DFT results

crystal  space group  theory  result
tetragonal Fe<sub>2</sub>B  I4/mcm  r2SCAN meta-GGA  volume of the conventional unit cell (12 atoms) 109.8 Å³; volume per atom 9.150 Å³
zinc-blende GaN  F-43m  MS0  volume of the conventional unit cell (Z = 4) 90.60 Å³; volume per atom 11.32 Å³
CePt<sub>2</sub>  Fd-3m  rev-vdW-DF2  cell volume (24 atoms) 460.6 Å³; volume per atom 19.19 Å³
Pd<sub>3</sub>Te  I-4  DFT (PBEsol)  unit cell volume 540.0 Å³; number of atoms in the cell 32